DFT results

Crystal	Space group	Functional	Result
monoclinic RbKGeSe$_2$S	C2/m, no. 12	r2SCAN+rVV10	field gradient Vzz (S) 16.4 ×10²¹ V/m²; field gradient's asymmetry (S) 0.13; quadrupole coupling size (S) 27.5 MHz; highest NQR line (S) 13.8 MHz
monoclinic Hf$_2$NiSi	P2$_1$/m, no. 11	DFT (r2SCAN)	formation energy -0.71 eV per atom